When La4NiGa in C2/c, no. 15 is calculated with DFT (r2SCAN), the formation energy relative to the convex hull is 47 meV atom⁻¹, the cohesive energy is 4.18 eV atom⁻¹, the density of states at the Fermi level is 0.83 per eV per atom, the Sommerfeld constant without mass enhancement is 11.82 mJ/(mol K²) and the density ρ is 6.45 g/cm³.
When ScRh2 in Fd-3m, no. 227 is calculated with DFT (r2SCAN), the formation energy relative to the convex hull is 55 meV atom⁻¹, the cohesive energy is 5.70 eV atom⁻¹, the density of states at the Fermi level is 0.57 per eV per atom, the Sommerfeld constant without mass enhancement is 4.02 mJ/(mol K²) and the density ρ is 8.58 g/cm³.
We ran r²SCAN+rVV10 on Gd5Bi3 in P63/mcm, no. 193 and found that its formation energy relative to the convex hull is 0.0 meV atom⁻¹, its cohesive energy is 4.55 eV atom⁻¹, its density of states at the Fermi level is 0.37 per eV per atom, its Sommerfeld constant without mass enhancement is 7.04 mJ/(mol K²), its density ρ is 9.88 g/cm³ and its formation energy per atom including spin-orbit coupling is -0.889 eV atom⁻¹.
When Ba3Ge2Si2 in C2/m, no. 12 is calculated with DFT (r2SCAN), the formation energy relative to the convex hull is 58 meV atom⁻¹, the cohesive energy is 3.86 eV atom⁻¹, the density of states at the Fermi level is 0.32 per eV per atom, the Sommerfeld constant without mass enhancement is 5.25 mJ/(mol K²) and the density ρ is 4.74 g/cm³.